Simulation summary

Task: estimate the r2SCAN+rVV10 result for LiPt2Zn (space group I4/mmm).
Answer: volume of the conventional unit cell (16 atoms) 215.2 Å³

Q: What does PBEsol give for Cs2CdSe2O6 (space group R-3m)?
A: The volume of the unit cell (hexagonal axes) is 608.4 Å³ and the number of atoms in the cell is 33.

Q: What does r2SCAN-L give for Ti2Ge (space group P4/nmm)?
A: The conventional cell volume (6 atoms) is 98.05 Å³.

Task: estimate the PBEsol result for Pt4CoNiCu8 (space group P2/m).
Answer: volume of the conventional unit cell 175.7 Å³ and number of formula units Z 1

Q: What does OFR2 give for MgB2C2 (space group Pnnm)?
A: The unit-cell volume is 91.94 Å³ and the number of formula units Z is 2.

Q: What does EAM (force field) give for NiAu5Pd2 (space group C222)?
A: The unit-cell volume (16 atoms) is 252.1 Å³.

Task: estimate the r2SCAN result for As2TeO6 (space group Cmce).
Answer: unit-cell volume 498.5 Å³, number of atoms in the cell 36 and volume per atom 13.85 Å³

Q: What does LDA give for tetragonal SrTiO3 (space group I4/mcm)?
A: The volume of the unit cell (Z = 4) is 229.8 Å³.

Task: estimate the MACE-MPA-0 (machine-learned potential) result for MoRu (space group P-6m2).
Answer: unit cell volume 29.78 Å³ and number of atoms in the cell 2

Task: estimate the r2SCAN result for La4Zn4InGa3 (space group Pm).
Answer: unit cell volume (12 atoms) 279.3 Å³

Task: estimate the BLYP result for Au2CuAgIn8 (space group I4/mmm).
Answer: volume of the conventional unit cell 645.4 Å³, number of atoms in the cell 24 and volume per atom 26.89 Å³

Q: What does r2SCAN+rVV10 give for AgW6Te6 (space group C2/m)?
A: The volume of the unit cell (26 atoms) is 660.7 Å³.

Task: estimate the PET-OMat-S (machine-learned potential) result for PbSiC2 (space group P3m1).
Answer: unit cell volume 173.0 Å³ and number of formula units Z 3

Task: estimate the PBE result for BaZnSbF (space group P4/nmm).
Answer: cell volume V (8 atoms) 197.6 Å³

Task: estimate the r2SCAN result for ScSiO3 (space group C2/c).
Answer: unit cell volume 469.6 Å³ and number of formula units Z 8

Task: estimate the LDA result for CuSbBr4 (space group P2/m).
Answer: unit cell volume 157.4 Å³ and number of formula units Z 1

Task: estimate the SevenNet-0+D3(BJ) (machine-learned potential) result for Cs3TeF (space group Pm-3m).
Answer: unit cell volume 196.5 Å³, number of formula units Z 1 and volume per atom 39.29 Å³

Task: estimate the PBEsol result for Ta3ZrNb2N3 (space group Cm).
Answer: cell volume V (Z = 2) 242.5 Å³

Q: What does HSE06 give for Hf3Bi2 (space group R-3m)?
A: The unit-cell volume (hexagonal axes) is 752.4 Å³, the number of atoms in the cell is 30 and the volume per atom is 25.08 Å³.

Task: estimate the r2SCAN result for columbite CdNb2O6.
Answer: volume of the unit cell 450.3 Å³ and number of formula units Z 4

Q: What does PBEsol give for MgZn5Se4Te2 (space group P3m1)?
A: The volume of the conventional unit cell (Z = 1) is 298.4 Å³.

Q: What does PBEsol give for Sc2GaP3 (space group P-6m2)?
A: The unit cell volume is 107.9 Å³ and the number of formula units Z is 1.

Q: What does r2SCAN+rVV10 give for ZnPo (space group F-43m)?
A: The unit-cell volume (8 atoms) is 248.6 Å³.

Task: estimate the HSE06 result for Ca2GaSn (space group P4/mmm).
Answer: unit cell volume (4 atoms) 108.0 Å³ and volume per atom 27.00 Å³